According to DFT-r2SCAN, LiTaNi2Sb2 (space group R3m) has a magnetic moment per formula unit of 0.00 μB. At the DFT-PBE level, SrPtCd (space group Pnma) shows a net moment per formula unit of 0.00 μB. At the DFT-PBEsol level, NbMoRuCo (space group F-43m) (remark: doubtful; another spin order may be lower) shows a magnetic moment of 0.52 μB per formula unit. According to PBE+D3, Swarts reagent (space group Cm) has a magnetic moment of 0.00 μB/formula unit.